Simulation summary

ordered In0.8Ga0.2N (I-4, No. 82) was studied in r2SCAN, where its unit-cell volume (20 atoms) equals 293.1 Å³.
Hf2InRh3 (P4/mmm, No. 123) was studied in r2SCAN, where its unit-cell volume equals 102.5 Å³ and its number of formula units Z equals 1.